Computed values

indium monotelluride [R3m], isolated sheet, 1L nanosheet by PET-OMat-S+D3(BJ) (machine-learned potential) -> cleaving energy 0.31 J/m^2